Benchmark for chalcopyrite CdGeAs2 (I-42d)

C11: calculated: OFR2 93.2 GPa; BLYP 68 GPa; vdW-DF-cx 86.2 GPa; PET-OMAD-S (machine-learned potential) 84.09 GPa; B3LYP 84.2 GPa; r2SCAN+rVV10 94.8 GPa; vdW-DF2 62 GPa; PBE+D3 85.8 GPa; PBE0 95.9 GPa; PBEsol 89.12 GPa; r²SCAN 92.4 GPa; MS2 92.1 GPa; HSE06 94 GPa; HSEsol 101 GPa | expt.: 98 GPa (single crystal); 94.5 GPa (chalcopyrite, single crystal, 290 K, ultrasonic wave velocity)
Heat capacity at 300 K: calculated: PET-OMAD-S (machine-learned potential) 94.56 J/(K mol CdGeAs2); r2SCAN+rVV10 94.4 J/(K mol CdGeAs2); PBEsol 94.56 J/(K mol CdGeAs2) | expt.: 96 J/(mol K) (heat capacity)
Lattice thermal conductivity at 300 K: calculated: PBEsol 6.473 W/(m K); Boltzmann equation in r2SCAN+rVV10 7.02 W/(m K); r2SCAN+rVV10 6.7 W/(m K); r²SCAN 7.48 W/(m K); PET-OMAD-S (machine-learned potential) 6.081 W/(m K); Boltzmann equation in r2SCAN 7.26 W/(m K) | expt.: 4.2 W/(m K) (thermal conductivity, 298 K); 4.8 W/(m K) (thermal conductivity); 4 W/(m K) (thermal conductivity, chalcopyrite)